First-principles data

| formula | space group | system | measured | functional | remark | surface semilocal electron affinity [eV] | surface semilocal ionisation energy [eV] |
|---|---|---|---|---|---|---|---|
| rhombohedral Mg2TeCl2 | #166 | (0001) face | - | r²SCAN+rVV10 | - | 2.95 | 4.73 |
| monoclinic BiMo2O10 | #11 | (1 0 -1) face | - | r²SCAN+rVV10 | - | 5.53 | 7.16 |
| monoclinic In2GeSe4 | #12 | (1 0 0) face | - | r²SCAN+rVV10 | - | 4.60 | 4.85 |
| Nd3FeO6 | Cmc21 | (110) surface | - | DFT (r2SCAN) | 4f levels left out | 2.06 | 4.62 |
| ferroelectric orthorhombic hafnium oxide | - | (2 1 0) face | HfO2 (phase not stated): surface electron affinity 2.5 eV | DFT (r2SCAN) | about 0.8 eV more on a face of like energy | 2.06 | 7.00 |
| KSn(SO4)F | P-1 | (100) surface | - | r²SCAN+rVV10 | - | 1.50 | 5.57 |
| cubic AlAcO3 | #221 | (2 1 1) face | - | r²SCAN+rVV10 | - | 1.72 | 6.42 |
| rhombohedral SmTlS2 | #166 | (0001) face | - | r²SCAN+rVV10 | 4f levels left out | 2.36 | 4.13 |